Computed values

formula  space group  functional  result
RbCa2InI6  Pmn21, no. 31  r2SCAN+rVV10  unit cell volume 812.8 Å³; number of formula units Z 2; volume per atom 40.64 Å³
SnSeTe  P-3m1, no. 164  rVV10  unit cell volume 175.7 Å³; number of atoms in the cell 6; volume per atom 29.28 Å³